DFT results

LaYbO3 perovskite
functional: DFT (r2SCAN)
E_hull: 0.0 meV per atom
cohesive energy per atom: 6.47 eV per atom
theoretical density: 8.10 g cm⁻³
E_form (SOC): -3.602 eV per atom

KNa2PuO5 in Immm, no. 71
functional: r²SCAN shifted to the HSE06 gap
index of refraction along a at a wavelength of 589 nm: 2.03
n (E ∥ b, λ = 589 nm): 2.03
refractive index along the c axis at 589 nm: 2.04

LaFe4Zn8 in I4/mmm
functional: DFT (r2SCAN)
number of electrons in occupied 5d states per La atom: 3.1
DOS-weighted average of E − E_F over occupied La 5d states: -2.31 eV
number of electrons in occupied 4f states per La atom: 0.2
DOS-weighted average of E − E_F over occupied La 4f states: -1.73 eV
number of electrons in occupied 3d states per Fe atom: 6.8
DOS-weighted average of E − E_F over occupied Fe 3d states: -2.55 eV

Fr2NiI5 in I4mm, no. 107
functional: r²SCAN+U+rVV10 shifted to the HSE06 gap
calculated optical absorption onset relative to E_g: 0.12 eV
direct absorption onset at α = 10 μm⁻¹: 0.73 eV
absorption coefficient at 589 nm from direct transitions: 8.7 per μm
η_max of an ideal 0.5 μm thick solar cell (direct transitions only): 10.6 %